Q: What does r2SCAN with HSE06 band edges give for an O vacancy defect in pabstite (BaSnSi₃O₉) (6k site at (0.42, 0.28, 0.25)) (remark: further charges may be stable)?
A: The zero-phonon line (ZPL) for electron capture at q = +2 is 3.03 eV, the Franck-Condon shift d<sub>FC</sub> for capture of an electron by a center of charge +2 is 2.02 eV, the average vibrational quantum for electron capture by a centre of charge +2 is 37 meV, the lower limit on the Huang–Rhys factor for electron capture by a center of charge +2 is 54.2, the classical barrier for nonradiative electron capture in the +2 charge state is 0.13 eV and the PL peak position for radiative electron capture by the +2 charge state is 1.01 eV.

Task: estimate the r2SCAN with HSE06 band edges result for a P dopant on a Si site in Zr<sub>3</sub>SiO<sub>8</sub> in I-42m, no. 121 (remark: further charges may be stable).
Answer: ZPL energy for hole capture by the 0 charge state 4.84 eV, relaxation energy E<sub>rel</sub> (hole capture, initial charge 0) 0.77 eV, ⟨ħω⟩ (h⁺ capture, initial q = 0) 80 meV, lower bound on the Huang–Rhys factor S for hole capture in charge state 0 9.6, classical barrier height E<sub>b</sub> for nonradiative h⁺ capture at q = 0 5.37 eV and emission peak energy for radiative hole capture in charge state 0 4.07 eV

Q: What does r2SCAN with HSE06 band edges give for interstitial S in sodalite-type Mg<sub>4</sub>P<sub>6</sub>N<sub>12</sub>S?
A: The ZPL energy for hole capture by the -1 charge state is 4.42 eV, the relaxation energy E<sub>rel</sub> (hole capture, initial charge -1) is 1.51 eV, the ⟨ħω⟩ (h⁺ capture, initial q = -1) is 45 meV, the lower bound on the Huang–Rhys factor S for hole capture in charge state -1 is 33.9, the classical barrier height E<sub>b</sub> for nonradiative h⁺ capture at q = -1 is 1.39 eV and the emission peak energy for radiative hole capture in charge state -1 is 2.90 eV.

Task: estimate the DD-RSH-CAM result for a Cu dopant on a C site in 4H-silicon carbide in P6<sub>3</sub>mc, no. 186 (site 2a at 0 0 0.19) (remark: further charges may be stable).
Answer: zero-phonon line (ZPL) for electron capture at q = +2 1.85 eV, Franck-Condon shift d<sub>FC</sub> for capture of an electron by a center of charge +2 0.52 eV, average vibrational quantum for electron capture by a centre of charge +2 63 meV, lower limit on the Huang–Rhys factor for electron capture by a center of charge +2 8.2, classical barrier for nonradiative electron capture in the +2 charge state 0.86 eV and PL peak position for radiative electron capture by the +2 charge state 1.33 eV